tetragonal intermetallic Sc5InGa4 [P4/mmm] was studied in DFT-r2SCAN, where its total spin moment equals 0.00 μB/formula unit. monoclinic zinc indium aluminum nitride Zn3InAlN4 [P2_1/c] was studied in DFT-r2SCAN, where its total spin moment equals 0.00 μB/formula unit. orthorhombic intermetallic Eu3Pd6Sn5 [Pmmn] was studied in PBE+U (remark: another spin order may be lower), where its total spin moment equals 21.3 μB/formula unit. monoclinic sodium lithium cerium sulfide Na2LiCe3S6 [C2/m] was studied in DFT-r2SCAN, where its total spin moment equals 3.0 μB/formula unit. monoclinic hafnium tin technetium oxide Hf12Sn3TcO32 [C2] was studied in PBE0 (remark: the magnetic order is undecided), where its total spin moment equals 3.00 μB/formula unit. monoclinic hafnium manganese oxide HfMnO4 [P2_1/c] was studied in LMBJ, where its total spin moment equals 0.00 μB/formula unit. rhombohedral cobalt chromium oxide CoCrO3 [R3c] was studied in DFT-r2SCAN, where its total spin moment equals 3.0 μB/formula unit. Within DFT-r2SCAN, orthorhombic intermetallic K2Au3 [Immm] is found to have a total spin moment of 0.00 μB/formula unit.